Calculations on Pr vacancy in Cs3Pr2PmS6 (space group C2/m) (in the growth that favours it most) with r²SCAN+rVV10 with HSE06 band edges (remark: further charges may be stable) yield an energy of defect formation with the Fermi level at the gap centre of 3.21 eV. Calculations on La4CuSb4 (space group P-43m) with r²SCAN yield a formation energy of -1.31 eV/atom. With r²SCAN, we obtain for CaV2As2 (space group I4/mmm) an electron occupation of the 3d subshell per vanadium atom of 4.0, an occupied V 3d band centre relative to EF of -1.73 eV, an electron occupation of the 4s subshell per arsenic atom of 1.7, an occupied As 4s band centre relative to EF of -11.44 eV, an electron occupation of the 4p subshell per arsenic atom of 4.2 and an occupied As 4p band centre relative to EF of -3.50 eV. Calculations on K4InBrCl4 (space group Cm) (+2.4% biaxial strain in the (001) plane) with r²SCAN yield a directional harmonic mean hole mass ⟨1/mh*⟩⁻¹ of 1.091 mₑ, an energy relative to the unstrained structure of 3.416 meV per atom and an average of the two in-plane principal stresses (tension taken as positive) of 0.771 GPa. Calculations on Y7GaS5 (space group Cmcm, orthorhombic) with r²SCAN yield an occupied S 3p band centre relative to EF of -5.41 eV. With r²SCAN, we obtain for GaAl2 (space group Pnma, orthorhombic) a bulk elastic modulus of 80 GPa. Calculations on Sr incorporated on the Ag sublattice in Ag2SnSe3 (space group Imm2, orthorhombic) (growth conditions most conducive to defect formation) with r²SCAN+rVV10 with HSE06 band edges yield a defect formation energy at the valence band maximum (q = +1) of 0.97 eV and a defect formation energy at the valence band maximum (q = 0) of 1.02 eV. Calculations on Hf2Sn (space group I4/mmm) (on the lattice of Ti2Sn) with GGA-PBEsol yield a lowest optical-branch frequency at the BZ center (negative for an imaginary mode) of 174.6 cm⁻¹, an ab-plane electron-phonon resistivity at 300 K of 34.99 micro-ohm cm, a ρc (phonon-limited, 300 K) of 20.40 micro-ohm cm, a λ of 0.209 and an electronic mean free path at T = 300 K of 10.21 nm. With SevenNet-l3i5 (machine-learned potential), we obtain for RbCO3 (space group R-3c, rhombohedral) (remark: without LO-TO splitting) a maximum zone-center phonon frequency (no LO-TO splitting) of 1398 cm⁻¹. Calculations on Zn2SnSiAs4 (space group I-4) with r²SCAN yield an RMS displacement per Cartesian direction of Si atoms at 0 K of 4.8 pm, an RMS displacement per Cartesian direction of Si atoms at 300 K of 8.6 pm, an RMS displacement per Cartesian direction of Zn atoms at 0 K of 4.8 pm, an RMS displacement per Cartesian direction of Zn atoms at 300 K of 10.7 pm, an RMS displacement per Cartesian direction of As atoms at 0 K of 4.1 pm and an RMS displacement per Cartesian direction of As atoms at 300 K of 8.9 pm. Calculations on holes in the valence band of Sc2VO4(AsO4) (space group I-4m2, tetragonal) with HSE06+SOC yield a Seebeck coefficient S at T = 300 K and doping concentration 1e+18 cm⁻³ of 666 uV/K, a Seebeck coefficient S at T = 300 K and doping concentration 1e+19 cm⁻³ of 468 uV/K, a Seebeck coefficient S at T = 300 K and doping concentration 1e+20 cm⁻³ of 274 uV/K and a Seebeck coefficient S at T = 300 K and doping concentration 1e+21 cm⁻³ of 109 uV/K. Calculations on a SrPd5(0001)/sodium antimonide (0001) stack with r²SCAN+rVV10 with HSE06 band edges (remark: this method failed a lab check: a barrier's change between two metals on one substrate) yield an electron injection barrier of -0.24 eV and a hole injection barrier of 1.13 eV. Calculations on V3(P2O7)2 (space group P-1, triclinic) with r²SCAN+U+rVV10 yield an energy above the convex hull of 94 meV per atom and a density of 3.52 g/cc. With r²SCAN+rVV10, we obtain for a ditantalum silicide (101)/neodymium disulfide (100) junction (remark: this method failed a lab check: work of separation) a work per unit area to separate the interface into two free surfaces of 1.89 J m⁻². Calculations on Pd vacancy in Sr2ZnPdO5 (space group Cmc21) with r²SCAN with HSE06 band edges yield a no. of unpaired e⁻ (charge +1) of 1, a no. of unpaired e⁻ (charge 0) of 2, a no. of unpaired e⁻ (charge -1) of 1, a no. of unpaired e⁻ (charge -2) of 0.00 and a no. of unpaired e⁻ (charge -4) of 0.00. With r²SCAN+rVV10, we obtain for Pd4BiAs3 (space group Imm2, orthorhombic) a rigidity modulus of 29 GPa and a Young's modulus E of 82 GPa.